First-principles data

calcium monophosphide (CaP) (P-62m); HSE06 hybrid DFT; calculated band gap: 1.0 eV
In2Al3N3P2 (R3m), +3% uniaxial strain along [0001]; HSE06 hybrid DFT; calculated band gap: 0.0 eV
TaNb2S2Se4 (P3m1); r²SCAN+rVV10; calculated band gap: 0.0 eV
CaCuNiF6 (P4_2nm); HSE06 hybrid DFT; calculated band gap: 4.1 eV
Ba11Cd6Sb12 (C2/m); HSE06 hybrid DFT; calculated band gap: 0.7 eV
MgHgO2 (R-3m); HSE06 hybrid DFT; calculated band gap: 3.3 eV
Zn2Cu3Ge (R-3m); r2SCAN meta-GGA; calculated band gap: 0.0 eV
La2PdTe3 (Pnma); r²SCAN+rVV10; calculated band gap: 0.5 eV